DFT results

With HSE06, we obtain for CdCrRh2 in P4/mmm (remark: doubtful: a missing or small moment may come from starting with too little spin, or none) a cell volume V of 56.92 Å³ and a number of formula units Z of 1.
Calculations on TbInZrS$_5$ in No. 12 with r2SCAN+rVV10 yield a volume of the conventional unit cell (32 atoms) of 703.4 Å³.
Calculations on titanium trialuminide in No. 25 with EAM (force field) yield a cell volume V (4 atoms) of 67.02 Å³ and a volume per atom of 16.76 Å³.
Calculations on PdGeAs in No. 198 with r²SCAN yield a cell volume (12 atoms) of 221.3 Å³ and a volume per atom of 18.44 Å³.
With r²SCAN, we obtain for alpha-sodium aluminate a cell volume V (hexagonal axes) of 112.7 Å³ and a number of formula units Z of 3.
With r²SCAN, we obtain for Ca$_3$Mg$_3$Ag$_5$Au in No. 8 a cell volume V of 544.9 Å³ and a number of formula units Z of 2.
Calculations on As2NdRh2 in P4/nmm, tetragonal with MACE-MPA-0 (machine-learned potential) yield a volume of the conventional unit cell of 184.9 Å³, a number of atoms in the cell of 10 and a volume per atom of 18.49 Å³.
Calculations on Cs$_5$Ge$_3$ in No. 38 with r²SCAN yield a volume of the conventional unit cell of 3970 Å³ and a number of formula units Z of 8.
Calculations on Tm$_2$CdS$_4$ thiospinel with SCAN yield a conventional cell volume (Z = 8) of 1358 Å³ and a volume per atom of 24.25 Å³.
Calculations on Cu$_2$InGaSe$_4$ in No. 82 with PBE yield a cell volume V (16 atoms) of 385.1 Å³.
With MACE-MPA-0 (machine-learned potential), we obtain for Eu4La4Sb3As in Amm2 a unit cell volume of 780.0 Å³ and a number of formula units Z of 2.
Calculations on MnFeF$_4$ in No. 65 with PET-OMat-S (machine-learned potential) yield a volume of the conventional unit cell of 159.4 Å³, a number of formula units Z of 2 and a volume per atom of 13.28 Å³.
With PBEsol, we obtain for Os$_3$Pd$_4$ in No. 12 a cell volume V of 198.9 Å³ and a number of formula units Z of 2.
Calculations on Ag$_2$HgSbTe$_4$ in No. 121 with PBEsol yield a unit cell volume (Z = 2) of 536.6 Å³.
With r2SCAN+D3(BJ), we obtain for CsTaOI3Br in P1 a unit cell volume of 236.5 Å³ and a number of atoms in the cell of 7.
Calculations on WNiRh$_2$ in No. 59 with r²SCAN yield a unit-cell volume of 106.6 Å³ and a number of atoms in the cell of 8.
With r2SCAN+rVV10, we obtain for AgTe$_3$I in No. 53 a unit cell volume of 682.2 Å³ and a number of formula units Z of 4.
Calculations on Ca$_2$AlNbO$_6$ in No. 14 with r2SCAN+D4 yield a cell volume (Z = 2) of 219.8 Å³.
Calculations on Cd$_2$ZnHg$_3$S$_5$Te in No. 1 with Stillinger-Weber (force field) yield a unit cell volume of 305.2 Å³, a number of formula units Z of 1 and a volume per atom of 25.43 Å³.
With HSE06+D3, we obtain for C15 HoRh$_2$ a volume of the unit cell (Z = 8) of 394.3 Å³.
Calculations on Sn$_3$Ge$_5$ in No. 25 with PET-OMat-S (machine-learned potential) yield a cell volume of 228.1 Å³ and a number of atoms in the cell of 8.
Calculations on PdAg$_4$Zn$_5$ in No. 123 with MACE-MPA-0 (machine-learned potential) yield a cell volume (10 atoms) of 157.8 Å³.
With PBEsol, we obtain for Ni$_2$TiSnO$_6$ in No. 146 a cell volume V (hexagonal axes, Z = 3) of 312.6 Å³.
With r²SCAN, we obtain for C in Fd-3m a volume of the conventional unit cell (8 atoms) of 45.24 Å³.
Calculations on K2TaNbO6 in Fm-3m with r²SCAN yield a volume of the conventional unit cell of 517.2 Å³ and a number of formula units Z of 4.
With AM05, we obtain for Mg$_4$SSe$_2$Te in No. 121 a volume of the conventional unit cell of 441.1 Å³ and a number of atoms in the cell of 16.
Calculations on Na2Mn2Si2O7 in C2 with PBEsol yield a volume of the unit cell of 341.9 Å³ and a number of atoms in the cell of 26.
With PET-OMat-S (machine-learned potential), we obtain for YSc$_2$Rh$_3$Ni$_6$ in No. 12 a volume of the unit cell (Z = 2) of 337.8 Å³ and a volume per atom of 14.07 Å³.
Calculations on NiRh3As2 in P-4m2 with r²SCAN yield a cell volume V of 83.28 Å³ and a number of atoms in the cell of 6.
With vdW-DF3-opt2, we obtain for TaNbO$_2$I$_6$ in No. 8 a cell volume (20 atoms) of 616.6 Å³.
With PBEsol, we obtain for Ag$_2$ZnSiTe$_4$ in No. 82 a conventional cell volume of 463.5 Å³ and a number of atoms in the cell of 16.
With LDA, we obtain for niobium a unit cell volume of 34.74 Å³ and a number of atoms in the cell of 2.